r2SCAN meta-GGA predicts that Sc6PtSn2 in P-62m has an electrons per atom (filled shells, Sn 5p) of 3.4 and a band centre from the Fermi level (filled shells, Sn 5p) of -2.39 eV. r2SCAN meta-GGA predicts that Ta5Mo4Co in P4/mmm has an electrons per atom (filled shells, Ta 5d) of 3.9, a band centre from the Fermi level (filled shells, Ta 5d) of -2.26 eV, an electrons per atom (filled shells, Mo 4d) of 5.3, a band centre from the Fermi level (filled shells, Mo 4d) of -2.10 eV, an electrons per atom (filled shells, Co 3d) of 7.7 and a band centre from the Fermi level (filled shells, Co 3d) of -2.63 eV. r2SCAN+U gives YCd2NpO6 in R3 an electrons per atom (filled shells, Np 5f) of 3.6, a band centre from the valence band top (filled shells, Np 5f) of -1.61 eV, an electrons per atom (filled shells, O 2p) of 4.9 and a band centre from the valence band top (filled shells, O 2p) of -2.83 eV. r2SCAN meta-GGA gives Zr2Ir6B in P4/mmm an electrons per atom (filled shells, Zr 4d) of 2.9, a band centre from the Fermi level (filled shells, Zr 4d) of -3.56 eV, an electrons per atom (filled shells, Ir 5d) of 7.9, a band centre from the Fermi level (filled shells, Ir 5d) of -3.51 eV, an electrons per atom (filled shells, B 2p) of 2.6 and a band centre from the Fermi level (filled shells, B 2p) of -6.21 eV. r2SCAN meta-GGA gives BaAgIn2Pb in I4mm an electrons per atom (filled shells, In 5p) of 2.1, a band centre from the Fermi level (filled shells, In 5p) of -2.81 eV, an electrons per atom (filled shells, Pb 6s) of 1.6, a band centre from the Fermi level (filled shells, Pb 6s) of -8.71 eV, an electrons per atom (filled shells, Pb 6p) of 3.1 and a band centre from the Fermi level (filled shells, Pb 6p) of -2.32 eV. r2SCAN meta-GGA gives La2Ga3 in Cmce an electrons per atom (filled shells, La 5d) of 2.1, a band centre from the Fermi level (filled shells, La 5d) of -1.72 eV, an electrons per atom (filled shells, La 4f) of 0.1, a band centre from the Fermi level (filled shells, La 4f) of -1.15 eV, an electrons per atom (filled shells, Ga 4s) of 1.1 and a band centre from the Fermi level (filled shells, Ga 4s) of -6.06 eV. r2SCAN meta-GGA gives Ba5Al5Ge in P-6m2 an electrons per atom (filled shells, Ba 5p) of 6.0, a band centre from the Fermi level (filled shells, Ba 5p) of -14.02 eV, an electrons per atom (filled shells, Al 3p) of 2.6, a band centre from the Fermi level (filled shells, Al 3p) of -2.16 eV, an electrons per atom (filled shells, Ge 4s) of 1.8 and a band centre from the Fermi level (filled shells, Ge 4s) of -6.98 eV. r2SCAN meta-GGA predicts that Pd4CuSn in C2/m has an electrons per atom (filled shells, Sn 5p) of 2.6 and a band centre from the Fermi level (filled shells, Sn 5p) of -4.26 eV. r2SCAN meta-GGA predicts that Mg4TiN4 in P-1 has an electrons per atom (filled shells, Ti 3d) of 2.4, a band centre from the valence band top (filled shells, Ti 3d) of -2.23 eV, an electrons per atom (filled shells, N 2p) of 4.7 and a band centre from the valence band top (filled shells, N 2p) of -1.82 eV. r2SCAN+rVV10 predicts that AcIBr2 in Cmcm has an electrons per atom (filled shells, Ac 6d) of 1.7, an electrons per atom (filled shells, Ac 5f) of 0.4, a band centre from the valence band top (filled shells, Ac 5f) of -2.04 eV, an electrons per atom (filled shells, I 5p) of 5.3, a band centre from the valence band top (filled shells, I 5p) of -1.17 eV and an electrons per atom (filled shells, Br 4p) of 5.3. r2SCAN+rVV10 predicts that CsGdHgS3 in Cmcm has an electrons per atom (filled shells, Cs 5p) of 6.0, a band centre from the valence band top (filled shells, Cs 5p) of -7.67 eV, an electrons per atom (filled shells, Gd 5d) of 1.8, an electrons per atom (filled shells, Gd 4f) of 7.1, a band centre from the valence band top (filled shells, Gd 4f) of -4.04 eV and an electrons per atom (filled shells, Hg 5d) of 9.9. r2SCAN meta-GGA predicts that Y3Ag2Au in P4/mmm has an electrons per atom (filled shells, Y 4d) of 2.1, a band centre from the Fermi level (filled shells, Y 4d) of -2.14 eV, an electrons per atom (filled shells, Ag 4d) of 9.7, a band centre from the Fermi level (filled shells, Ag 4d) of -5.22 eV, an electrons per atom (filled shells, Au 5d) of 9.6 and a band centre from the Fermi level (filled shells, Au 5d) of -5.07 eV.